- NaCl-type LuN, geometry: r2SCAN: CAM-B3LYP calculated Eg 3.54 eV [measured: band gap = 1.55 eV (rock-salt)]
- RaGaSiH [P3m1]: HSE06 calculated Eg 1.08 eV
- IrRhSrGe2 [P4/nmm]: HSE06 calculated Eg 0.00 eV
- ZnSeF [C2], (001) biaxial strain, ε = +1.6%: HSE06 calculated Eg 2.75 eV
- CrGaTe3 [Pnma]: HSE06 calculated Eg 0.72 eV
- AlB3N4 [Pm], ε_[001] = -0.5%, uniaxial: HSE06 calculated Eg 4.27 eV
- TiZrBi2O7 [P1]: r2SCANh calculated Eg 4.01 eV
- FeGa2Te5 [Pmn21]: r2SCAN+rVV10 calculated Eg 0.00 eV
- ScAc2K3S6 [C2/m]: HSE06 calculated Eg 3.43 eV
- Gd2H2I3Br [P3m1]: HSE06 calculated Eg 3.91 eV
- Ce4MoO10 [R-3m]: HSE06 calculated Eg 1.56 eV
- Pt3NbSi [C2/m]: r2SCAN calculated Eg 0.00 eV